Cu3Al (001)/SrHCl (001) Schottky contact / r2SCAN+rVV10 with HSE06 band edges (remark: this method failed a lab check: a barrier's change between two metals on one substrate) / electron Schottky barrier: 2.01 eV / hole Schottky barrier: 3.03 eV
ZnInGaSn (space group F-43m) / r²SCAN / reflectance (λ = 450 nm): 93 % / reflectance (λ = 550 nm): 92 % / reflectance (λ = 633 nm): 93 % / reflectance (λ = 650 nm): 93 %